First-principles data

Compound	Symmetry	Method	Remark	Result
CoTa2S6	P21/m	r²SCAN+rVV10	-	cell volume (Z = 8) 1351 Å³
Ni2InTe	Pbcm	r2SCAN	-	cell volume 278.7 Å³; number of atoms in the cell 16
HfTiS4	P2/m	rVV10	-	cell volume 257.6 Å³; number of formula units Z 2; volume per atom 21.46 Å³
Ga10AlInSb8As4	P1	r2SCAN	-	cell volume 653.6 Å³; number of atoms in the cell 24
zinc blende cobalt mononitride	-	r2SCAN	-	cell volume 75.14 Å³; number of atoms in the cell 8
WTiO4	I41md	r2SCAN	-	cell volume 260.8 Å³; number of formula units Z 4
K3RhSn	P4/nmm	PBEsol	-	cell volume (10 atoms) 441.1 Å³; volume per atom 44.11 Å³
MnCoNi	I4mm	PET-OMat-S (machine-learned potential)	-	cell volume 63.68 Å³; number of formula units Z 2
SiSn	I-4m2	PBE	-	cell volume 331.7 Å³; number of formula units Z 6; volume per atom 27.64 Å³
cubic diamond (carbon)	-	r2SCAN	-	cell volume (8 atoms) 45.24 Å³
Hf2ZrCu6	P6/mmm	r2SCAN	-	cell volume (9 atoms) 134.0 Å³
cobalt difluoride	P42/mnm	MACE-MPA-0 (machine-learned potential)	not the ground state	cell volume (6 atoms) 74.67 Å³
La12Ni7	Im-3	r2SCAN	-	cell volume (38 atoms) 1010 Å³; volume per atom 26.58 Å³
Sc4Nb4MoC4N5	P-3m1	PBEsol	-	cell volume 195.5 Å³; number of formula units Z 1
RaAu2Cl6	Immm	HSE06	-	cell volume (Z = 2) 527.0 Å³; volume per atom 29.28 Å³
SrCuLaSe3	P21/m	r²SCAN+D3(BJ)	-	cell volume (Z = 2) 324.9 Å³
LiPt2In3	R3m	WC	-	cell volume (hexagonal axes) 379.2 Å³; number of formula units Z 3
PtNb2Se6	C2/m	r²SCAN+D3(BJ)	-	cell volume 395.6 Å³; number of formula units Z 2
samarium oxybromide	P4/nmm	rev-vdW-DF2	-	cell volume 123.4 Å³; number of atoms in the cell 6; volume per atom 20.57 Å³
Ir5Al6	Immm	PBEsol	-	cell volume 312.4 Å³; number of formula units Z 2
MgLaZnIn	F-43m	PBEsol	-	cell volume (16 atoms) 379.0 Å³
Ga7N3As3P	R3m	MACE-MPA-0 (machine-learned potential)	-	cell volume (hexagonal axes) 753.8 Å³; number of atoms in the cell 42
Na3IO4	Pmn21	r2SCAN	-	cell volume (Z = 2) 216.2 Å³; volume per atom 13.51 Å³
CoPS	Pmn21	PBEsol	-	cell volume 78.22 Å³; number of atoms in the cell 6; volume per atom 13.04 Å³
V4GaGe	P4/mmm	LDA	-	cell volume 77.98 Å³; number of formula units Z 1
Na2BaSnO4	P-6m2	MACE-MPA-0 (machine-learned potential)	-	cell volume (8 atoms) 145.3 Å³
NaLiTlMgSbSe4	R3m	r2SCAN	-	cell volume (hexagonal axes) 687.4 Å³; number of atoms in the cell 27
Ga2V3O8	Cmce	r²SCAN+rVV10	-	cell volume 549.1 Å³; number of formula units Z 4
B1 scandium mononitride	-	PBEsol	-	cell volume (8 atoms) 89.47 Å³
UPt2Ge2	P4/nmm	r2SCAN	-	cell volume 187.8 Å³; number of formula units Z 2
YInS3	Cmc21	PET-OMAD-S+D3(BJ) (machine-learned potential)	-	cell volume (Z = 4) 483.3 Å³; volume per atom 24.16 Å³
MgSi2	R-3m	PBE	-	cell volume (hexagonal axes, Z = 3) 178.8 Å³